According to r²SCAN, Ti4Co5Al [P4/mmm, no. 123] has an average net Bader charge per Ti atom of 1.34 e, an average net Bader charge per Co atom of -1.39 e and an average net Bader charge per Al atom of 1.59 e. At the r²SCAN level, HfP2 [I4/mcm, no. 140] shows an average net Bader charge per Hf atom of 1.87 e and an average net Bader charge per P atom of -0.93 e. At the r²SCAN level, Ba3In2Ga3 [P63/mmc] shows an average net Bader charge per Ba atom of 1.12 e, an average net Bader charge per In atom of -0.75 e and an average net Bader charge per Ga atom of -0.62 e. At the r²SCAN+rVV10 level, C21H30AgF6Sb [R3, no. 146] shows an average net Bader charge per Ag atom of 0.53 e, an average net Bader charge per C atom of -0.03 e, an average net Bader charge per Sb atom of 3.39 e, an average net Bader charge per H atom of 0.04 e and an average net Bader charge per F atom of -0.73 e. At the r²SCAN+U level, Ca3Ti5O12 [C2/c, no. 15] shows an average net Bader charge per Ca atom of 1.62 e, an average net Bader charge per Ti atom of 2.19 e and an average net Bader charge per O atom of -1.32 e. At the r²SCAN+rVV10 level, PbInI3 [R-3] shows an average net Bader charge per Pb atom of 1.01 e, an average net Bader charge per In atom of 0.66 e and an average net Bader charge per I atom of -0.55 e. According to r²SCAN, Hf6AuSb2 [P-62m, no. 189] has an average net Bader charge per Hf atom of 1.04 e, an average net Bader charge per Au atom of -2.49 e and an average net Bader charge per Sb atom of -1.87 e. According to r²SCAN, Dy3Os [Pnma, no. 62] has an average net Bader charge per Dy atom of 0.95 e and an average net Bader charge per Os atom of -2.84 e. According to r²SCAN, LiTmSn [P6_3mc, no. 186] has an average net Bader charge per Li atom of 0.84 e, an average net Bader charge per Tm atom of 1.46 e and an average net Bader charge per Sn atom of -2.30 e. At the r²SCAN level, PdSO4 [C2/c] shows an average net Bader charge per Pd atom of 1.08 e, an average net Bader charge per S atom of 4.05 e and an average net Bader charge per O atom of -1.28 e. According to r²SCAN+rVV10, RbAgSeCl6 [P312, no. 149] has an average net Bader charge per Rb atom of 0.88 e, an average net Bader charge per Ag atom of 0.65 e, an average net Bader charge per Se atom of 1.30 e and an average net Bader charge per Cl atom of -0.47 e. According to r²SCAN, AgScSeS [Cm, no. 8] has an average net Bader charge per Ag atom of 0.45 e, an average net Bader charge per Sc atom of 1.82 e, an average net Bader charge per Se atom of -1.08 e and an average net Bader charge per S atom of -1.19 e.